compound	space group	system	functional	remark	result	lab value
C15H9NO2	P-1, #2	-	r2SCAN+rVV10	-	electron occupation of the 2p subshell per nitrogen atom 3.5; occupied N 2p band center relative to the valence band maximum -3.70 eV	-
FeGa2VO6	C2/c, #15	-	r2SCAN+U	-	electron occupation of the 3d subshell per iron atom 6.2; occupied Fe 3d band center relative to the valence band maximum -3.47 eV; electron occupation of the 4s subshell per gallium atom 0.5; occupied Ga 4s band center relative to the valence band maximum -7.60 eV; electron occupation of the 4p subshell per gallium atom 0.7; occupied Ga 4p band center relative to the valence band maximum -5.50 eV	-
ZrNiZn5	P4/mmm	-	r²SCAN	-	shortest Ni–Zn distance 2.43 Å; smallest zinc–zinc separation d_min 2.55 Å; shortest Zr–Zn distance 2.81 Å	-
AuNiTe2	R-3m, #166	-	SevenNet-l3i5 (machine-learned potential)	-	lowest optical-branch frequency at the BZ center (negative for an imaginary mode) 23.69 cm⁻¹	-
Tl2WO4	C2	-	r2SCAN+rVV10	-	density 8.26 g/cm^3; ΔE vs. competing phases -8 meV atom⁻¹; cohesive energy Ec 5.24 eV atom⁻¹	Tl2WO4 (hexagonal): density 7.854 g/cm³
film of fcc Ag(111) on hexagonal Co(0001)	-	-	r2SCAN+rVV10	-	work of interfacial separation 2.73 J/m2; minimum interfacial distance 2.54 Å; Φ(film) − Φ(substrate) -0.551 eV	-
Y3Ru2Ge	P4/mmm, #123	-	r²SCAN	-	hyperbolic bandwidth 0.00 eV; avg. Im ε_inter for λ from 800 to 2500 nm 32	-
Sr2Pt2Cu	Immm, #71	-	PBEsol + SOC	-	Drude plasma frequency 3.8 eV; ⟨v_F²⟩^(1/2) 0.58 ×10⁶ m/s; total density of states at EF (spin up + spin down) 0.37 per eV per atom; electron–phonon coupling constant λ 0.22; transport EPC parameter 0.22; energy below which phonons contribute 50% of the transport coupling constant λtr 10 meV	-
orthorhombic ZnGeN2	-	-	r2SCANh	-	net spin moment 0.00 μ_B/atom	-
CaCu2P2	P4/nmm	-	r²SCAN	-	average Bader charge of Ca 1.43 e; average Bader charge of Cu 0.13 e; average Bader charge of P -0.85 e	-
NiPtSb4	P2/m, #10	(100) face, terminated by a half layer of Pt, with Sb beneath	r²SCAN	-	tensile surface stress τ averaged over in-plane directions 1.0 N/m	-
RbNaS	P4/nmm, #129	Na monovacancy	r2SCAN+rVV10 with HSE06 band edges	further charges may be stable	(1-/0) level relative to the valence band maximum 0.99 eV; (1-/0) level's depth below the conduction band minimum 2.48 eV	-
ScNiRu	Imma	-	r²SCAN	-	elastic stiffness C44 79.3 GPa; elastic stiffness C55 93.8 GPa; elastic stiffness C66 50.9 GPa	-
Fe4Si	I4/m	-	r²SCAN	-	real part ε1 of the complex permittivity for 633 nm light -3.2; imaginary relative permittivity (2nk) at 633 nm 17	-
β-Si3N4	P63/m	B on Si's site next to Si on N's site	PBE0	B_Si–Si_N(0) can rearrange into a lower defect; B_Si–Si_N can rearrange into a lower defect	(0/1+) level relative to the valence band maximum 2.06 eV	-
Cs2WBrF6	C2/m, #12	-	r2SCAN+U	-	enthalpy of formation -2.76 eV atom⁻¹	-
ordoñezite (ZnSb2O6)	-	-	rVV10	-	enthalpy of formation -1.50 eV atom⁻¹	-
NbInSn	Cmcm, #63	-	r2SCAN+SOC	-	volume 20.8 Å^3/atom	-
Cd2HfSnO6	R3, #146	-	r²SCAN	doubtful: two programs disagree under PBEsol	harmonic average of the effective mass of holes over crystal directions 2.506 m0	-
NaPmMgBr6	P-31c	-	r2SCAN+rVV10 shifted to the HSE06 gap	4f levels left out	direct absorption onset at α = 1 μm⁻¹ 5.26 eV; calculated blueshift of the absorption onset from the bandgap 0.16 eV; direct absorption onset at α = 10 μm⁻¹ 5.46 eV; absorption coefficient at 589 nm from direct transitions 0.00 per μm; ideal solar conversion efficiency of a 0.5 micron thick PV cell without phonon-assisted absorption 0.0 %	-
kesterite Ag2ZnSiSe4	-	-	r²SCAN	-	total (electronic + ionic) dielectric constant 9.8	-
HfNbC2	P4/mmm	-	LDA	-	enthalpy of formation -0.87 eV atom⁻¹	-
TbB6	Pm-3m	-	r²SCAN	-	modulus of rigidity 92.0 GPa; Young modulus 236 GPa; Poisson's coefficient ν 0.28; density 5.44 g/cm^3; modulus of hydrostatic compression 182 GPa; universal anisotropy 4.0	density 5.37 g/cm³ (cubic, theoretical density), bulk modulus 205 GPa (single crystal, 200 K, ultrasonic)
Sr2MgRuO6	R-3	-	r²SCAN	-	average Bader charge of Sr 1.64 e; average Bader charge of Mg 1.76 e; average Bader charge of Ru 2.26 e; average Bader charge of O -1.22 e	-